{"compound": "CsUCl₄", "space_group": "C2/c, No. 15", "method": "r2SCAN+U shifted to the HSE06 gap", "long-wavelength refractive index": 2.41, "high-frequency dielectric constant ε_∞": 5.82, "double refraction at long wavelengths": 1.659, "birefringence (λ = 589 nm)": 0.902, "direct optical absorption onset E_onset at 1 μm⁻¹ [eV]": 0.87, "calculated offset of the absorption onset above the band gap [eV]": 0.00}
{"compound": "KSbTeO₆", "space_group": "P312, No. 149", "method": "r2SCAN shifted to the HSE06 gap", "long-wavelength refractive index": 1.72, "high-frequency dielectric constant ε_∞": 2.97, "n at 589 nm": 1.75, "double refraction at long wavelengths": 0.064, "birefringence (λ = 589 nm)": 0.069, "V-number": 42}
{"compound": "K₃TaPo₂Se₂", "space_group": "Fmm2, No. 42", "method": "r2SCAN+rVV10 shifted to the HSE06 gap", "long-wavelength refractive index": 2.34, "high-frequency dielectric constant ε_∞": 5.46, "n at 589 nm": 2.74, "double refraction at long wavelengths": 0.155, "birefringence (λ = 589 nm)": 0.480, "direct optical absorption onset E_onset at 1 μm⁻¹ [eV]": 1.96}
{"compound": "Cd₄Te₃S", "space_group": "Pmm2, No. 25", "method": "r2SCAN+rVV10 shifted to the HSE06 gap", "long-wavelength refractive index": 2.62, "high-frequency dielectric constant ε_∞": 6.87, "n at 589 nm": 2.86, "double refraction at long wavelengths": 0.015, "birefringence (λ = 589 nm)": 0.088, "direct optical absorption onset E_onset at 1 μm⁻¹ [eV]": 1.51}